* NdHI2 in P63/mmc: MS-PBEl (remark: another spin order may be lower) magnetic moment 3.0 μB per formula unit
* sodium platinum arsenide (NaPtAs) in P213: r2SCAN meta-GGA total magnetic moment 0.00 μB per formula unit